Simulation summary

crystal; space group; functional; linear-response MFA antiferromagnetic transition temperature T_N [K]
Li2ReO3; No. 12; r2SCAN linear response, mean field; 867
KCuMnS2; No. 119; r2SCAN linear response, mean field; 588
K2Ca2CuO2(CO3)2; No. 69; r2SCAN linear response, mean field; 410